MnLiF4 (R3)
functional: r2SCAN+U
remark: the magnetic order is undecided
magnetic moment: 0.00 μB/formula unit

AuGdSTe (R-3m)
functional: r2SCAN+D3(BJ)
remark: another spin order may be lower
total spin moment per formula unit: 7.00 μB

Zn2CdGeAs2S2 (I-4m2)
functional: DFT (r2SCAN)
net magnetic moment: 0.00 μB per formula unit

RhMg2H2 (I4/mmm)
functional: DFT (r2SCAN)
remark: the magnetic order is undecided
magnetic moment: 0.08 μB/formula unit